* cubic Cs2MoCdF6 [Fm-3m]: hybrid DFT (HSE06) (remark: another spin order may be lower) net moment 2.17 μB/formula unit
* orthorhombic Fe2Co3Ge [Immm]: DFT (r2SCAN) net moment 10.91 μB/formula unit
* Sr3In2O6 [R-3c]: DFT (r2SCAN) net moment 0.00 μB/formula unit
* tetragonal Y3MoN5 [I4/mcm]: DFT (r2SCAN) net moment 0.00 μB/formula unit